When monoclinic Np2CeCs2S6 (C2/m) is calculated with r²SCAN+rVV10, the ΔE_hull is 6 meV atom⁻¹, the energy of cohesion is 5.10 eV per atom and the density ρ is 4.94 g cm⁻³.
We ran r²SCAN+rVV10 on CaFe2O4-type SrY2O4 (001) on a SiO2 (100) [P41212] substrate and found that its shortest interatomic distance across the interface is 1.59 Å.
When triclinic MnCaP2O7 (P-1) (at 300 K) is calculated with r²SCAN+U, the lattice component of thermal conductivity (κl) is 2.3 W/(m·K), the monoisotopic lattice thermal conductivity is 2.3 W/(m·K), the lattice thermal conductivity of a polycrystal with 100 nm grains is 2.0 W/(m·K), the thermal diffusivity α (lattice only) is 0.98 mm²/s, the constant-volume volumetric heat capacity ρc_v is 2.34 MJ/(m³ K) and the heat-capacity-weighted anharmonic linewidth-to-frequency ratio in percent is 3.0.
When Ca2MgZn3 (R-3m) is calculated with PET-MAD-S 1.6 (machine-learned potential), the volume per atom is 21.5 Å3/atom.
When orthorhombic AuPdLa2 (Amm2) is calculated with DFT-r2SCAN, the CIELAB lightness L* is 74, the CIELAB a* is 0.00, the CIE 1976 b* coordinate is 7 and the chroma C* is 7.
When hexagonal Eu3Ba2Si7 (P-62m) is calculated with DFT-r2SCAN, the (ρλ)_max (worst transport axis) is 200 ×10⁻¹⁶ Ω m².
When trigonal ZnPbBe2Te4 (P3m1) (on the lattice of Be2HgZnTe4) is calculated with DFT-HSE06 (remark: without LO-TO splitting), the maximum zone-center phonon frequency (no LO-TO splitting) is 494 cm-1.
We ran DFT-r2SCAN on cubic AgNiY4 (F-43m) and found that its CIELAB lightness L* is 80, its CIELAB a* is -1, its CIE 1976 b* coordinate is -3 and its chroma C* is 3.